Simulation summary

| Crystal | Symmetry | Theory | Result |
|---|---|---|---|
| delta-TiH2 | - | hybrid DFT (HSE06) | unit-cell volume 84.12 Å³; number of atoms in the cell 12 |
| rhombohedral Ta-Ru-Cu-Pt compound TaRuCu3Pt | R3m | DFT (r2SCAN) | volume of the conventional unit cell (hexagonal axes, 18 atoms) 242.1 Å³ |